r2SCAN predicts that Sr2Al2Si2PN5 (P1, #1) has an average distance between P and its 2 nearest neighbours of 2.212 angstrom.